At the a switching path (energies and Berry phases in r2SCAN) level, DyBiO3 [R3c] shows an ideal switching field of 19.2 MV/cm.
At the DFT-r2SCAN level, LiSr2IrO6 [I4/m, No. 87] shows a largest atomic magnetic moment of 0.76 μB, a J_s of 0.19 T, an absolute spin polarisation at the Fermi level of 98 % and an energy of the lowest non-ferromagnetic order relative to the ferromagnetic state of 3 meV per magnetic atom.
At the DFT-HSE06 level, KBrF2 [R-3m, No. 166] shows a static k value of 5.6.
According to DFT-PBE, HfCoGa [Pnma, No. 62] has a magnetic moment per atom of 0.00 Bohr magnetons per atom.
According to DFT-r2SCAN, Na6(C2)(CN2)2 [C2/m, No. 12] has a magnetic moment per atom of 0.00 Bohr magnetons per atom.
At the HSEsol level, MgBeTe2 [I-42d, No. 122] shows a calculated direct gap E_g^dir of 2.71 eV, a mass density of 4.44 g/cm³ and an E_compound − E_competing phases of 37 meV atom⁻¹.
At the DFT (LDA) level, InScN2 [P-4m2] shows an effective mass of electrons of 0.28 mₑ.
At the DFT-r2SCAN level, YCuSi [P63/mmc, No. 194] shows a formation energy per atom of -0.74 eV/atom.
At the r2SCAN+U level, CoCrO4 [Cmcm, No. 63] shows a shear modulus of 47 GPa and a Young's modulus E of 117 GPa.
According to DFT-PBE, Lu [P63/mmc] (+3% biaxial strain in the (0001) plane) has a softest optical mode frequency at q = 0 (negative if unstable) of 73.33 cm-1.
At the PBEsol, from the optical spectrum level, Ba3Ca4Pt [R-3m] (wavelength: 800, thickness: 10) shows a ħω_p (Drude) of 2.37 eV.
According to DFT-r2SCAN, Li2CeSe2S [Cmmm, No. 65] has a formation energy per atom of -1.67 eV/atom.